| crystal | space group | theory | result |
|---|---|---|---|
| trigonal Ba<sub>2</sub>NiSn<sub>6</sub> | #164 | DFT (r2SCAN) | ħω_p (intraband, unscreened) 3.38 eV; lowest unscreened intraband plasma energy over electric-field directions 3.28 eV; lowest plasmon energy ħω_pl 11.58 eV; solar energy absorption of an opaque layer 43 %; visible transmittance T<sub>vis</sub> at a film thickness of 10 nm 24 %; width of the hyperbolic region 0.00 eV |
| orthorhombic Pt<sub>5</sub>Cu<sub>2</sub>Au | #55 | DFT (r2SCAN) | ħω_p (intraband, unscreened) 4.74 eV; lowest unscreened intraband plasma energy over electric-field directions 4.42 eV; lowest plasmon energy ħω_pl 23.04 eV; localised surface plasmon Q factor (−ε<sub>1</sub>/ε<sub>2</sub>) for 633 nm light 0.75; solar energy absorption of an opaque layer 25 %; visible transmittance T<sub>vis</sub> at a film thickness of 10 nm 20 % |
| Pd4CuSn | C2/m | DFT (r2SCAN) | ħω_p (intraband, unscreened) 6.17 eV; lowest unscreened intraband plasma energy over electric-field directions 5.64 eV; localised surface plasmon Q factor (−ε<sub>1</sub>/ε<sub>2</sub>) for 633 nm light 0.54; solar energy absorption of an opaque layer 33 %; visible transmittance T<sub>vis</sub> at a film thickness of 10 nm 31 %; width of the hyperbolic region 0.00 eV |
| PdPtSe4 | P2/m | r2SCAN+rVV10 | ħω_p (intraband, unscreened) 2.99 eV; lowest unscreened intraband plasma energy over electric-field directions 2.61 eV; lowest plasmon energy ħω_pl 21.31 eV; solar energy absorption of an opaque layer 41 %; visible transmittance T<sub>vis</sub> at a film thickness of 10 nm 18 %; width of the hyperbolic region 0.00 eV |
| La4SbSe2S | Imma | r2SCAN+rVV10 | ħω_p (intraband, unscreened) 3.09 eV; lowest unscreened intraband plasma energy over electric-field directions 3.01 eV; lowest plasmon energy ħω_pl 11.32 eV; solar energy absorption of an opaque layer 55 %; visible transmittance T<sub>vis</sub> at a film thickness of 10 nm 65 %; width of the hyperbolic region 0.00 eV |
| tetragonal La<sub>2</sub>OsAgC | #123 | DFT (r2SCAN) | ħω_p (intraband, unscreened) 4.24 eV; lowest unscreened intraband plasma energy over electric-field directions 3.68 eV; lowest plasmon energy ħω_pl 8.22 eV; localised surface plasmon Q factor (−ε<sub>1</sub>/ε<sub>2</sub>) for 633 nm light 0.29; solar energy absorption of an opaque layer 47 %; visible transmittance T<sub>vis</sub> at a film thickness of 10 nm 34 % |
| rhombohedral Ca<sub>2</sub>NiRh | #160 | r2SCAN+rVV10 | ħω_p (intraband, unscreened) 3.14 eV; lowest unscreened intraband plasma energy over electric-field directions 2.94 eV; lowest plasmon energy ħω_pl 9.47 eV; solar energy absorption of an opaque layer 49 %; visible transmittance T<sub>vis</sub> at a film thickness of 10 nm 30 %; width of the hyperbolic region 0.00 eV |
| ZrIrZn | Cmcm | DFT (r2SCAN) | ħω_p (intraband, unscreened) 4.98 eV; lowest unscreened intraband plasma energy over electric-field directions 3.56 eV; lowest plasmon energy ħω_pl 14.55 eV; solar energy absorption of an opaque layer 47 %; visible transmittance T<sub>vis</sub> at a film thickness of 10 nm 31 %; width of the hyperbolic region 0.00 eV |
| FePt2Be | P4/mmm | DFT (r2SCAN) | ħω_p (intraband, unscreened) 6.82 eV; lowest unscreened intraband plasma energy over electric-field directions 6.61 eV; lowest plasmon energy ħω_pl 18.52 eV; localised surface plasmon Q factor (−ε<sub>1</sub>/ε<sub>2</sub>) for 633 nm light 0.02; solar energy absorption of an opaque layer 38 %; visible transmittance T<sub>vis</sub> at a film thickness of 10 nm 21 % |
| hexagonal Nd<sub>3</sub>TiSb<sub>5</sub> | #193 | r2SCAN+rVV10 | ħω_p (intraband, unscreened) 3.31 eV; lowest unscreened intraband plasma energy over electric-field directions 2.16 eV; lowest plasmon energy ħω_pl 15.15 eV; solar energy absorption of an opaque layer 48 %; visible transmittance T<sub>vis</sub> at a film thickness of 10 nm 24 %; width of the hyperbolic region 0.00 eV |
| SmCoIn5 | P4/mmm | DFT (r2SCAN) | ħω_p (intraband, unscreened) 4.37 eV; lowest unscreened intraband plasma energy over electric-field directions 3.41 eV; lowest plasmon energy ħω_pl 12.52 eV; solar energy absorption of an opaque layer 40 %; visible transmittance T<sub>vis</sub> at a film thickness of 10 nm 12 %; width of the hyperbolic region 0.00 eV |
| ScZn2Al | Ama2 | DFT (r2SCAN) | ħω_p (intraband, unscreened) 4.76 eV; lowest unscreened intraband plasma energy over electric-field directions 4.50 eV; lowest plasmon energy ħω_pl 14.22 eV; localised surface plasmon Q factor (−ε<sub>1</sub>/ε<sub>2</sub>) for 633 nm light 0.27; solar energy absorption of an opaque layer 38 %; visible transmittance T<sub>vis</sub> at a film thickness of 10 nm 23 % |
| CaPtIn | P-62m | DFT (r2SCAN) | ħω_p (intraband, unscreened) 3.94 eV; lowest unscreened intraband plasma energy over electric-field directions 3.83 eV; lowest plasmon energy ħω_pl 10.95 eV; localised surface plasmon Q factor (−ε<sub>1</sub>/ε<sub>2</sub>) for 633 nm light 0.72; solar energy absorption of an opaque layer 38 %; visible transmittance T<sub>vis</sub> at a film thickness of 10 nm 37 % |
| tetragonal MgZr<sub>2</sub>Ir<sub>5</sub>B<sub>2</sub> | #127 | DFT (r2SCAN) | ħω_p (intraband, unscreened) 3.39 eV; lowest unscreened intraband plasma energy over electric-field directions 0.92 eV; lowest plasmon energy ħω_pl 22.08 eV; solar energy absorption of an opaque layer 47 %; visible transmittance T<sub>vis</sub> at a film thickness of 10 nm 18 %; width of the hyperbolic region 0.43 eV |
| Ru2Si | Cm | DFT (r2SCAN) | ħω_p (intraband, unscreened) 3.78 eV; lowest unscreened intraband plasma energy over electric-field directions 2.24 eV; solar energy absorption of an opaque layer 39 %; visible transmittance T<sub>vis</sub> at a film thickness of 10 nm 18 %; width of the hyperbolic region 0.00 eV; avg. Im ε<sub>inter</sub> for λ from 800 to 2500 nm 48 |
| orthorhombic Ba<sub>6</sub>PdAg<sub>5</sub> | #65 | DFT (r2SCAN) | ħω_p (intraband, unscreened) 4.18 eV; lowest unscreened intraband plasma energy over electric-field directions 3.95 eV; lowest plasmon energy ħω_pl 1.36 eV; spectral width of the transmission window above the plasmon 0.00 eV; solar energy absorption of an opaque layer 50 %; visible transmittance T<sub>vis</sub> at a film thickness of 10 nm 33 % |